Simulation summary

We ran r2SCAN+U on Ba<sub>3</sub>NiRu<sub>2</sub>O<sub>9</sub> (P-3m1) and found that its modulus of rigidity (G) is 84.3 GPa, its elastic modulus (E) is 213 GPa, its lateral contraction ratio ν is 0.27, its crystal density is 6.97 g/cc, its bulk modulus B is 152 GPa and its universal elastic anisotropy index is 0.13.
When zincblende Si<sub>0.5</sub>Ge<sub>0.5</sub> (+3.6% biaxial strain in the (111) plane) is calculated with DFT (r2SCAN), the frequency of the lowest Γ-point optical mode (negative values denote imaginary frequencies) is 383.5 cm⁻¹, the orientation-averaged phonon thermal conductivity at 300 K is 91.14 W/(m K), the basal-plane (⊥ c) lattice thermal conductivity at T = 300 K is 88.88 W/(m K), the lattice thermal conductivity κ<sub>L</sub> along c at 300 K is 95.65 W/(m K) and the direction-averaged lattice contribution to the thermal conductivity at 300 K with every element isotopically pure is 134.7 W/(m K).
When Mg5RhAg4 (P4/mmm) is calculated with DFT (r2SCAN), the real part of the relative permittivity at 633 nm is -12 and the imaginary permittivity ε″ at 633 nm is 13.
When MgAl<sub>2</sub>Te<sub>2</sub>Se<sub>2</sub> (P1) (at 600 K) is calculated with r2SCAN+rVV10, the median free path of the heat carriers is 40 nm, the median group velocity v<sub>g</sub> of the heat carriers is 2.1 km s⁻¹ and the κ-weighted median phonon relaxation time is 18 ps.